{"formula": "Ca6Ga2NF", "sg": "Fm-3m", "xc": "r2SCAN", "formation energy relative to the convex hull [meV per atom]": 10, "cohesive energy (E_coh) [eV atom⁻¹]": 3.52, "total DOS at the Fermi energy [per eV per atom]": 0.66, "bare electronic specific heat coefficient γ [mJ/(mol K²)]": 15.6, "theoretical density [g/cc]": 3.01}
{"formula": "Ag8Zn", "sg": "I4/mmm", "xc": "r2SCAN", "formation energy relative to the convex hull [meV per atom]": 8, "cohesive energy (E_coh) [eV atom⁻¹]": 2.72, "total DOS at the Fermi energy [per eV per atom]": 0.27, "bare electronic specific heat coefficient γ [mJ/(mol K²)]": 5.85, "theoretical density [g/cc]": 10.13}
{"formula": "Mg2Rh4ZnSi", "sg": "P4/mmm", "xc": "PBEsol+DMFT", "Sommerfeld coefficient γ [mJ/(mol K²)]": 6.280}
{"formula": "Y2Zn17", "sg": "R-3m", "xc": "r2SCAN", "vibrational entropy S_vib at T = 50 K [J/(mol K)]": 74, "vibrational entropy S_vib at T = 100 K [J/(mol K)]": 251, "vibrational entropy S_vib at T = 200 K [J/(mol K)]": 522, "vibrational entropy S_vib at T = 298 K [J/(mol K)]": 699, "vibrational entropy S_vib at T = 600 K [J/(mol K)]": 1022, "vibrational entropy S_vib at T = 1000 K [J/(mol K)]": 1264}
{"formula": "Ni2CrTi3(PO4)6", "sg": "R3", "xc": "r2SCAN+U", "vibrational entropy S_vib at T = 50 K [J/(mol K)]": 25, "vibrational entropy S_vib at T = 100 K [J/(mol K)]": 119, "vibrational entropy S_vib at T = 200 K [J/(mol K)]": 346, "vibrational entropy S_vib at T = 298 K [J/(mol K)]": 551, "vibrational entropy S_vib at T = 600 K [J/(mol K)]": 1030, "vibrational entropy S_vib at T = 1000 K [J/(mol K)]": 1447}
{"formula": "YScC", "sg": "P2_1/m", "xc": "r2SCAN+rVV10", "formation energy relative to the convex hull [meV per atom]": 32, "cohesive energy (E_coh) [eV atom⁻¹]": 5.90, "total DOS at the Fermi energy [per eV per atom]": 0.43, "bare electronic specific heat coefficient γ [mJ/(mol K²)]": 3.03, "theoretical density [g/cc]": 3.95}
{"formula": "MgAu4Ga", "sg": "Cmmm", "xc": "r2SCAN", "formation energy relative to the convex hull [meV per atom]": 58, "cohesive energy (E_coh) [eV atom⁻¹]": 3.33, "total DOS at the Fermi energy [per eV per atom]": 0.27, "bare electronic specific heat coefficient γ [mJ/(mol K²)]": 3.72, "theoretical density [g/cc]": 14.23, "formation energy per atom including spin-orbit coupling [eV atom⁻¹]": -0.290}
{"formula": "CaMg2Au2In2", "sg": "R-3m", "xc": "r2SCAN", "formation energy relative to the convex hull [meV per atom]": 73, "cohesive energy (E_coh) [eV atom⁻¹]": 2.98, "total DOS at the Fermi energy [per eV per atom]": 0.36, "bare electronic specific heat coefficient γ [mJ/(mol K²)]": 5.88, "theoretical density [g/cc]": 7.44, "formation energy per atom including spin-orbit coupling [eV atom⁻¹]": -0.551}
{"formula": "Ba2P7Cl", "sg": "P21/m", "xc": "r2SCAN+rVV10", "vibrational entropy S_vib at T = 50 K [J/(mol K)]": 46, "vibrational entropy S_vib at T = 100 K [J/(mol K)]": 118, "vibrational entropy S_vib at T = 200 K [J/(mol K)]": 231, "vibrational entropy S_vib at T = 298 K [J/(mol K)]": 314, "vibrational entropy S_vib at T = 600 K [J/(mol K)]": 476, "vibrational entropy S_vib at T = 1000 K [J/(mol K)]": 601}
{"formula": "amorphous Bi55Pb45 oxide", "xc": "r2SCAN+rVV10", "remark": "a learned potential made the glass; the cells have voids", "lattice vibrational entropy at 300 K [k_B per atom]": 3.93, "phonon zero-point energy [meV per atom]": 44.2}
{"formula": "Zn2CrN3", "sg": "Cmc21", "case": "double counting: fixed, bands: pbesol, kelvin: 600", "xc": "PBEsol+DMFT at 600 K with a fixed double counting", "percentage of magnetic-ion-derived states at the poorer edge of the DMFT gap E_g, reported as 0 if E_g is zero or set by a wide band [%]": 0.00, "electronic heat capacity coefficient by DMFT [mJ/(mol K²)]": 28.2}
{"formula": "K3Nb3O6(BO3)2", "sg": "P31m", "xc": "r2SCAN", "constant-volume heat capacity (Cv, 50 K) [J/(mol K)]": 74, "constant-volume heat capacity (Cv, 100 K) [J/(mol K)]": 180, "constant-volume heat capacity (Cv, 200 K) [J/(mol K)]": 300, "constant-volume heat capacity (Cv, 298 K) [J/(mol K)]": 362, "constant-volume heat capacity (Cv, 600 K) [J/(mol K)]": 446, "constant-volume heat capacity (Cv, 1000 K) [J/(mol K)]": 476}
{"formula": "Mo2Ni5Pt5", "sg": "C2/m", "xc": "r2SCAN", "formation energy relative to the convex hull [meV per atom]": 75, "cohesive energy (E_coh) [eV atom⁻¹]": 5.39, "total DOS at the Fermi energy [per eV per atom]": 0.85, "bare electronic specific heat coefficient γ [mJ/(mol K²)]": 24.0, "theoretical density [g/cc]": 15.13, "formation energy per atom including spin-orbit coupling [eV atom⁻¹]": -0.147}
{"formula": "Sr6YMn(BO3)6", "sg": "P-1", "xc": "r2SCAN+U", "vibrational entropy S_vib at T = 50 K [J/(mol K)]": 38, "vibrational entropy S_vib at T = 100 K [J/(mol K)]": 160, "vibrational entropy S_vib at T = 200 K [J/(mol K)]": 403, "vibrational entropy S_vib at T = 298 K [J/(mol K)]": 602, "vibrational entropy S_vib at T = 600 K [J/(mol K)]": 1037, "vibrational entropy S_vib at T = 1000 K [J/(mol K)]": 1405}
{"formula": "SrCaInSn", "sg": "F-43m", "xc": "r2SCAN", "formation energy relative to the convex hull [meV per atom]": 126, "cohesive energy (E_coh) [eV atom⁻¹]": 2.98, "total DOS at the Fermi energy [per eV per atom]": 0.59, "bare electronic specific heat coefficient γ [mJ/(mol K²)]": 5.56, "theoretical density [g/cc]": 4.87, "formation energy per atom including spin-orbit coupling [eV atom⁻¹]": -0.602}
{"formula": "defect chalcopyrite CdGa2Se4", "sg": "I-4", "xc": "r2SCAN+rVV10", "constant-volume heat capacity (Cv, 50 K) [J/(mol K)]": 63.0, "constant-volume heat capacity (Cv, 100 K) [J/(mol K)]": 116.9, "constant-volume heat capacity (Cv, 200 K) [J/(mol K)]": 155.4, "constant-volume heat capacity (Cv, 298 K) [J/(mol K)]": 165.2, "constant-volume heat capacity (Cv, 600 K) [J/(mol K)]": 172.2, "constant-volume heat capacity (Cv, 1000 K) [J/(mol K)]": 173.6}